Computed values

## chalcopyrite GaAlAs₂(101) slab (I-42d)
r²SCAN+rVV10 results
surface energy: 1.17 J/m^2

## MgO (Fm-3m), vacancy of Mg next to a vacancy of Mg
HSE06 hybrid DFT results
remark: the host may rearrange around v_Mg–v_Mg(+1); a lower state of v_Mg–v_Mg(+1) may be missing
total spin moment for q = +1: 3 Bohr magnetons

## orthorhombic CePtGe₂(105) slab (Immm)
r2SCAN meta-GGA results
energy of adsorption of CO (r²SCAN meta-GGA): -1.048 eV

## orthorhombic BaAgScTe₂Se (Cmcm)
r²SCAN+rVV10 results
cell volume per atom: 28.4 Å³/atom

## orthorhombic CaNiFeO(PO₄)₂ (Pnma)
r²SCAN+U shifted to the HSE06 gap results
calculated optical absorption onset relative to Eg: 0.10 eV
direct absorption edge (α = 10 μm⁻¹): 1.92 eV
optical absorption coefficient for vertical transitions at a wavelength of 589 nm: 12 per μm
theoretical maximum power conversion efficiency of a 0.5 μm thick solar cell from direct absorption: 25.0 %

## tetragonal Sc₂MgTiO (P4/mmm)
r2SCAN meta-GGA results
mean atoms-in-molecules (AIM) basin volume for Sc: 15.3 Å^3
mean atoms-in-molecules (AIM) basin volume for Mg: 7.9 Å^3
mean atoms-in-molecules (AIM) basin volume for Ti: 29.2 Å^3
mean atoms-in-molecules (AIM) basin volume for O: 12.0 Å^3

## tetragonal V₃B₂ (P4/mbm), Te_B center, sublattice concentration 1/12
HSE12s results
density of states within about 0.4 eV of the Fermi energy: 0.262 states/eV per atom

## monoclinic Sr₃Zn₃In (C2/m)
r2SCAN meta-GGA results
Zn 3d electron count per atom (filled states): 10
band center ε_3d − EF of occupied Zn states: -7.28 eV
In 5s electron count per atom (filled states): 1.7
band center ε_5s − EF of occupied In states: -5.34 eV
In 5p electron count per atom (filled states): 3.5
band center ε_5p − EF of occupied In states: -1.68 eV